Calculated properties

| crystal | symmetry | method | result |
|---|---|---|---|
| Cs2NaVF6 | C2/m | r2SCAN+U | average Bader volume of Cs 32.7 Å3; average Bader volume of Na 8.0 Å3; average Bader volume of V 7.7 Å3; average Bader volume of F 15.2 Å3 |
| monoclinic Ba2GeS4 | P21/m, No. 11 | r2SCAN+rVV10 | average Bader volume of Ba 26.7 Å3; average Bader volume of Ge 12.2 Å3; average Bader volume of S 31.3 Å3 |